* ZrSnO4 (space group Pmm2): rigid-ion Morse (force field) unit cell volume 297.5 Å³, number of formula units Z 4, volume per atom 12.40 Å³
* B1-MoN (space group Fm-3m): BLYP volume of the conventional unit cell 85.84 Å³, number of formula units Z 4, volume per atom 10.73 Å³
* hexagonal RhPb (space group P6/mmm, hexagonal): SCAN conventional cell volume 124.3 Å³, number of formula units Z 3
* Na2ZrSe3 (space group C2/m): PET-OMAD-S (machine-learned potential) conventional cell volume 564.9 Å³, number of atoms in the cell 24
* tetragonal NiRh₄Ir₄ (space group I4/mmm, tetragonal): r²SCAN cell volume V (18 atoms) 245.0 Å³, volume per atom 13.61 Å³
* C2H8AuBrN4S2 (space group C2/c): r2SCAN+rVV10 unit cell volume 889.2 Å³, number of atoms in the cell 72
* hexagonal CaCdPb (space group P-62m, hexagonal): MACE-MPA-0 (machine-learned potential) unit cell volume (9 atoms) 254.7 Å³
* orthorhombic Hf₄Zr₂VSb₂ (space group Amm2, orthorhombic): GGA-PBEsol unit-cell volume (18 atoms) 372.5 Å³